Calculated properties

TaCd7Sn8Sb8As8 (P1) was studied in r²SCAN+rVV10, where its E_f equals -0.04 eV/atom. CsLiMnTe2 (I-4m2) (+1.6% biaxial strain in the (001) plane) was studied in HSEsol (remark: not the ground state; without LO-TO splitting), where its maximum zone-center phonon frequency (no LO-TO splitting) equals 309 1/cm.